1. Si₁₋ₓGeₓ (x = 0.8125)/Ge heterojunction, (110) orientation, at the in-plane lattice constant of Ge: HSE06 + spin-orbit coupling conduction band lineup (Ge measured from Si₀.₁₈₇₅Ge₀.₈₁₂₅) 0.040 eV, valence band lineup (Si₀.₁₈₇₅Ge₀.₈₁₂₅ measured from Ge) -0.128 eV, calculated energy gap of Si₀.₁₈₇₅Ge₀.₈₁₂₅ 0.804 eV, calculated energy gap of Ge 0.716 eV
2. C₂₀H₂₆N₄O₆ (space group P1̄, triclinic): r2SCAN+rVV10 distance between the nearest hydrogen and nitrogen atoms 1.02 Å, distance between the nearest hydrogen and oxygen atoms 1.03 Å, distance between the nearest carbon and hydrogen atoms 1.08 Å, distance between the nearest carbon and oxygen atoms 1.22 Å, distance between the nearest carbon and nitrogen atoms 1.33 Å, shortest C–C distance 1.39 Å
3. Sc₂Ni₂Si₃ (space group Cmcm, orthorhombic), neutral Sc vacancy defect, Sc-rich chemical potential, lattice site 4c, frac. coords. [0, 0.05, 0.25]: r2SCAN energy of formation 3.6 eV
4. SrVO3 (space group Cmcm): r2SCAN+U spontaneous magnetization 0.13 T
5. Rb₂BaCdAs₂ (space group Pmc2₁, orthorhombic): r2SCAN+rVV10 shifted to the HSE06 gap refractive index along the a axis at 589 nm 3.66, RI at 589 nm (along b) 3.31, c-axis refractive index at 589 nm 3.50
6. Mn₅Rh (space group Cmmm, orthorhombic): r2SCAN mean Mn Bader volume 13.2 Å^3, mean Rh Bader volume 18.9 Å^3
7. BaSr₇Mn₃Ti₅O₂₄ (space group Cm, monoclinic): r2SCAN+U mean Ba Bader volume 19.5 Å^3, mean Sr Bader volume 15.2 Å^3, mean Mn Bader volume 6.7 Å^3, mean Ti Bader volume 6.6 Å^3, mean O Bader volume 12.0 Å^3
8. rhombohedral Ca3SiO5 (space group R3m), at 300 K: r2SCAN median MFP of heat-carrying phonons 12 nm, median speed of heat-carrying phonons 3.7 km s⁻¹, κ-weighted median phonon relaxation time 3.2 ps